Computed values

PBEsol+DMFT run on (100) tetragonal CrIr2Rh surface [I4/mmm], slab thickness = 5.7 Å finished: highest long-lived on-site d-electron moment in the paramagnetic (PM) phase = 3.372 μ_B, largest instantaneous d-shell magnetic moment = 3.666 μ_B